Q: What does DFT-PBEsol give for tetragonal RuPt2Li [P4/mmm, #123]?
A: The cell volume V is 56.06 Å³ and the number of atoms in the cell is 4.

Q: What does DFT-r2SCAN give for monoclinic LiGe2P3 [Cc, #9]?
A: The volume of the conventional unit cell is 486.4 Å³ and the number of formula units Z is 4.

Q: What does DFT-PBEsol give for rhombohedral AuCrS2 [R-3m, #166]?
A: The cell volume V (hexagonal axes) is 219.4 Å³ and the number of atoms in the cell is 12.

Task: estimate the DFT-HSE06 result for monoclinic Nb5VMo2 [C2, #5].
Answer: volume of the conventional unit cell 265.9 Å³ and number of formula units Z 2

Task: estimate the r2SCAN+rVV10 result for C14H9CuN6S [P-1].
Answer: unit cell volume (Z = 2) 642.3 Å³

Q: What does SevenNet-0 (machine-learned potential) give for CdGaAlSe4 [I-4]?
A: The unit cell volume is 376.7 Å³ and the number of formula units Z is 2.

Q: What does DFT-PBE give for 4H-ZnS?
A: The volume of the conventional unit cell is 161.1 Å³ and the number of formula units Z is 4.

Q: What does r2SCAN+D3(BJ) give for tetragonal ordered Cd0.25Hg0.25Zn0.5Se [I-4, #82]?
A: The volume of the unit cell is 404.6 Å³, the number of atoms in the cell is 16 and the volume per atom is 25.29 Å³.